formula & space group & case & observed & theory & remark & result \\
\hline
NaPb$_2$YBr$_8$ & P2/m, #10 & - & - & r²SCAN+rVV10 shifted to the HSE06 gap & - & photon energy at which the direct absorption coefficient reaches 1 μm⁻¹ 4.06 eV; calculated absorption onset relative to the band gap 0.02 eV; photon energy at which the direct absorption coefficient reaches 10 μm⁻¹ 4.36 eV; absorption coefficient at 589 nm from direct transitions 0.00 per μm; theoretical maximum power conversion efficiency of a 0.5 μm thick solar cell from direct absorption 0.0 % \\
Mo$_2$FeB$_2$ & P4/mbm, #127 & - & - & DFT-r2SCAN & - & plasma frequency ω$_p$ 3.95 eV; rms Fermi velocity ⟨v_F²⟩^(1/2) 4.07 ×10⁵ m/s; λ × ρ$_0$ 13.7 ×10⁻¹⁶ Ω m²; minimum plasma frequency 3.87 eV; ω$_p$,max 3.99 eV; ρ$_{0λ}$ along the best axis 13.2 ×10⁻¹⁶ Ω m² \\
Na$_3$Ag$_3$CoCl$_8$ & R-3m, #166 & - & - & r²SCAN+U & - & largest local spin moment inside an integration sphere 2.70 μB \\
La8Si3Te4S & R-3m & - & - & r²SCAN+rVV10 & - & plasma frequency ω$_p$ 2.93 eV; rms Fermi velocity ⟨v_F²⟩^(1/2) 5.78 ×10⁵ m/s; λ × ρ$_0$ 33.4 ×10⁻¹⁶ Ω m²; minimum plasma frequency 2.73 eV; ω$_p$,max 3.03 eV; ρ$_{0λ}$ along the best axis 31.9 ×10⁻¹⁶ Ω m² \\
zinc-blende CuCl & F-43m, #216 & - & zone-centre TO phonon 172 cm⁻¹ (zincblende, probably at 40 K, Raman) & AM05 & - & TO phonon frequency at Γ 154 cm-1 \\
La$_2$Co$_2$AlSi & P4mm, #99 & - & - & DFT-PBEsol & without LO-TO splitting & highest phonon wavenumber at q = 0 (without LO–TO splitting) 365 cm-1 \\
BaCoRuO5 & P42/mmc & - & - & DFT-r2SCAN & - & E$_f$ -1.64 eV/atom \\
CaLaAgS$_3$ & Cmcm, #63 & - & - & DFT-HSE06 & - & calculated band gap 2.63 eV \\
LaThTaN4 & I4mm & - & - & DFT-r2SCAN & - & formation energy relative to the convex hull 11 meV/atom; cohesive energy (E$_{coh}$) 6.95 eV/atom; mass density 9.82 g cm⁻³; ΔH$_f$ (incl. SOC) -1.664 eV/atom \\
fresnoite-type Cs$_2$V$_3$O$_8$ & - & - & - & DFT-r2SCAN & - & mass density 3.76 g cm⁻³; formation energy with respect to competing phases -8 meV/atom; cohesive energy (E$_{coh}$) 5.53 eV/atom \\
CaGa2O4 & Fd-3m & - & - & DFT-r2SCAN & - & calculated band gap 3.47 eV \\
Zr$_{0.8}$Ca$_{0.2}$O$_{1.8}$ on top of GaN & - & - & - & r²SCAN with hybrid band edges & a learned potential made the glass; this method failed a lab check: barrier for electrons & CBO (insulator relative to the semiconductor) 1.526 eV \\
NaMg$_2$InF$_8$ & Cmmm, #65 & - & - & DFT-r2SCAN & - & occupation n_5s per In atom 0.4; occupied In 5s band center relative to the valence band maximum -4.60 eV; occupation n_5p per In atom 0.5; occupied In 5p band center relative to the valence band maximum -2.90 eV; occupation n_2p per F atom 5.8; occupied F 2p band center relative to the valence band maximum -1.60 eV \\
Ba$_3$In$_2$P$_4$ & C2/c, #15 & $\mathrm{K_{Ba}}$ defect, Wyckoff site 8f, x = 0.12, y = 0.37, z = 0.54, optimal growth conditions for forming this defect & - & r²SCAN+rVV10 with HSE06 band edges & - & formation energy in the 0 charge state with the Fermi level at the valence band maximum 0.84 eV; formation energy in the -1 charge state with the Fermi level at the valence band maximum 0.85 eV \\
BiAlO$_3$ & R3m, #160 & holes & - & HSE06 with spin–orbit coupling & - & maximum S²σ/τ at 300 K 29 ×10¹⁰ W/(m K² s); maximum S²σ/τ at 600 K 84 ×10¹⁰ W/(m K² s); maximum S²σ/τ at 900 K 120 ×10¹⁰ W/(m K² s) \\
In2AlAs3 & I-4m2 & electrons & - & r²SCAN with spin–orbit coupling & - & peak τ-scaled power factor σS²/τ at 900 K under the constraint abs(S) ≥ 100 μV K⁻¹ 5.0 ×10¹⁰ W/(m K² s) \\